Computed values

Compound, Symmetry, Theory, Result
Mn(H2PO4)2·4H2O, P-1, r2SCAN+U+rVV10, cell volume V (Z = 2) 476.3 Å³
Bi2 Ca1 Mg2, P-3m1, RPBE, cell volume V (Z = 1) 159.2 Å³
Na2BeSi5O12, C2, DFT-r2SCAN, cell volume V 518.8 Å³; number of atoms in the cell 40
Al4 Cu1, R-3m, EAM (force field), "cell volume V (hexagonal axes, Z = 3) 236.2 Å³"
Ca1 Te3 Tl4, I4/mcm, r2SCAN+rVV10, cell volume V (Z = 4) 1018 Å³
calcium scandate (CaSc2O4), Pnma, DFT-PBEsol, cell volume V (28 atoms) 325.0 Å³
As1 Fe1 Ge1 Mn3, P4mm, DFT-r2SCAN, cell volume V (Z = 1) 84.42 Å³
FrLuZnTe3, Cmcm, r2SCAN+rVV10, cell volume V (Z = 4) 850.8 Å³